{"compound": "Zr2ZnN", "space_group": "No. 63", "method": "r²SCAN", "volume of the conventional unit cell (16 atoms) [Å³]": 249.7, "volume per atom [Å³]": 15.61}
{"compound": "BaLaPd2As2", "space_group": "No. 164", "method": "LDA", "cell volume V [Å³]": 137.9, "number of atoms in the cell": 6}
{"compound": "SnF4", "space_group": "I4/mmm", "method": "MACE-MPA-0 (a learned potential that was trained on PBE), at its own relaxed structure and not DFT's", "volume of the unit cell (10 atoms) [Å³]": 151.5}
{"compound": "RbAgHgF6", "space_group": "No. 216", "method": "r²SCAN", "unit cell volume [Å³]": 639.0, "number of atoms in the cell": 36, "volume per atom [Å³]": 17.75}
{"compound": "FePtNi2", "space_group": "F222", "method": "EAM (force field)", "unit cell volume [Å³]": 185.8, "number of formula units Z": 4, "volume per atom [Å³]": 11.61}
{"compound": "Al5Sb3As2", "space_group": "No. 8", "method": "LDA", "unit cell volume [Å³]": 516.3, "number of formula units Z": 2, "volume per atom [Å³]": 25.82}
{"compound": "Cs2Te5", "space_group": "C2/m", "method": "r²SCAN", "unit cell volume [Å³]": 612.1, "number of formula units Z": 2}
{"compound": "W2Ni", "space_group": "No. 225", "method": "r²SCAN+rVV10", "unit cell volume [Å³]": 188.0, "number of atoms in the cell": 12}
{"compound": "SrCF", "space_group": "No. 12", "method": "PET-MAD-S 1.6 (machine-learned potential)", "conventional cell volume [Å³]": 212.3, "number of formula units Z": 4}
{"compound": "RbKAuAs", "space_group": "Ama2", "method": "optB88-vdW", "unit cell volume (16 atoms) [Å³]": 497.8}
{"compound": "Li3Si", "space_group": "P2/m", "method": "PBE", "unit cell volume (Z = 3) [Å³]": 174.2}
{"compound": "SrPtCuZn", "space_group": "No. 160", "method": "r²SCAN", "volume of the unit cell (hexagonal axes, 12 atoms) [Å³]": 257.3, "volume per atom [Å³]": 21.44}